We ran r2SCAN on amorphous silicon aluminum tantalum oxynitride (Al/(Si+Al+Ta) = 0.17, Ta/(Si+Al+Ta) = 0.14, N/(N+O) = 0.33) (remark: a learned potential made the glass) and found that its formation energy per atom is -2.222 eV/atom.

We ran r2SCAN on amorphous silicon lanthanum tantalum oxynitride (La/(Si+La+Ta) = 0.16, Ta/(Si+La+Ta) = 0.1, N/(N+O) = 0.35) (remark: a learned potential made the glass) and found that its formation energy per atom is -2.303 eV/atom.

We ran r²SCAN+D3 on a-Ge0.22S0.78 (remark: a learned potential made the glass) and found that its formation energy per atom is -0.171 eV/atom.

When a-Si0.69La0.13Y0.12Sc0.06O1.845 is calculated with r2SCAN (remark: a learned potential made the glass), the formation energy per atom is -3.159 eV/atom.